1. tetragonal BaGaAlSe4 in P4/nbm: r2SCAN+rVV10 occupation n_5p per Ba atom 6.0, centroid of the occupied Ba 5p PDOS (E_VBM = 0) -12.05 eV, occupation n_4s per Ga atom 1.0, centroid of the occupied Ga 4s PDOS (E_VBM = 0) -6.49 eV, occupation n_4p per Ga atom 1.7, occupation n_3p per Al atom 1.7
2. tetragonal Al3As2Sb in I-4m2, biaxially strained by +1.5% in the (110) plane: PET-OMat-S+D3(BJ) (machine-learned potential) mean atomic volume 25.1 Å³ per atom